Simulation summary

r2SCAN meta-GGA run on Tl2CdSnTe3Se (space group Cm) finished: unit cell volume = 490.3 Å³, number of atoms in the cell = 16, volume per atom = 30.65 Å³
DFT-LDA run on hexagonal close-packed lutecium finished: unit cell volume = 51.91 Å³, number of atoms in the cell = 2
DFT-LDA run on GaAl5As6 (space group P3m1) finished: unit cell volume (12 atoms) = 267.6 Å³, volume per atom = 22.30 Å³
MACE-MPA-0 (machine-learned potential) run on PdPb2 (space group I4/mcm) finished: unit cell volume = 291.8 Å³, number of atoms in the cell = 12
DFT (PBE) run on PbSi4CGe4 (space group Imm2) finished: unit cell volume (Z = 2) = 424.0 Å³
MACE-MPA-0 (machine-learned potential) run on Au6Sn2BiSb3 (space group Amm2) finished: unit cell volume = 587.0 Å³, number of atoms in the cell = 24
DFT (PBEsol) run on Sr2GaNbO6 (space group Fm-3m) finished: unit cell volume = 487.9 Å³, number of formula units Z = 4
MACE-MPA-0 (machine-learned potential) run on TaMoN2 (space group Imm2) finished: unit cell volume (16 atoms) = 168.6 Å³
HISS run on MgVO3 (space group Cmcm) finished: unit cell volume = 274.0 Å³, number of atoms in the cell = 20
LAK run on Co (space group Fm-3m) finished: unit cell volume (4 atoms) = 46.26 Å³, volume per atom = 11.57 Å³
r2SCAN+U run on Co6O5F7 (space group P1) finished: unit cell volume = 187.9 Å³, number of atoms in the cell = 18, volume per atom = 10.44 Å³
DFT (PBE) run on Cs3Ag3Bi2 (space group R-3m) finished: unit cell volume (hexagonal axes) = 974.2 Å³, number of atoms in the cell = 24
HSE12 run on Ti3Mo3AgCu (space group R3) finished: unit cell volume (hexagonal axes) = 369.9 Å³, number of atoms in the cell = 24
BEEF-vdW run on MoP (space group I41md) finished: unit cell volume = 116.6 Å³, number of formula units Z = 4, volume per atom = 14.58 Å³
MACE-MPA-0 (machine-learned potential) run on BaZnSn (space group Cmcm) finished: unit cell volume (12 atoms) = 386.4 Å³
MACE-MPA-0 (machine-learned potential) run on MgCuZn2O4 (space group Cm) finished: unit cell volume (Z = 2) = 195.8 Å³
HSEsol run on MgZn3S4 (space group I-42m) finished: unit cell volume (16 atoms) = 320.3 Å³
r2SCAN meta-GGA run on CaLaPt4In2 (space group P-6m2) finished: unit cell volume = 169.4 Å³, number of atoms in the cell = 8
DFT (PBEsol) run on ZnAlSbTe (space group R3m) finished: unit cell volume (hexagonal axes, Z = 3) = 342.8 Å³, volume per atom = 28.56 Å³
Stillinger-Weber (force field) run on CdHg4STe4 (space group Imm2) finished: unit cell volume = 635.5 Å³, number of formula units Z = 2
r2SCAN+rVV10 run on ZrSnSiO6 (space group Pna21) finished: unit cell volume (Z = 4) = 435.6 Å³
SOGGA11 run on Lu2Ir5B4 (space group Fmmm) finished: unit cell volume = 609.4 Å³, number of formula units Z = 4
r2SCAN+U run on Ba4La8Zn3SnO20 (space group P2) finished: unit cell volume = 570.6 Å³, number of formula units Z = 1, volume per atom = 15.85 Å³
r2SCAN meta-GGA run on AlGaO3 (space group P61) finished: unit cell volume = 382.7 Å³, number of formula units Z = 6